DFT results

rock-salt GeS (Fm-3m) was studied in rev-vdW-DF2, where its unit cell volume (8 atoms) equals 163.7 Å³.
Within r²SCANh, O5PbTeTh (Cm, #8) is found to have a unit cell volume (Z = 2) of 268.2 Å³ and a volume per atom of 16.76 Å³.
2H-WSe2 (P63/mmc) was studied in LDA, where its unit cell volume (6 atoms) equals 116.8 Å³ and its volume per atom equals 19.47 Å³.
Within LDA, In3Pd2Pt (P-3m1, #164) is found to have a unit cell volume (6 atoms) of 101.1 Å³.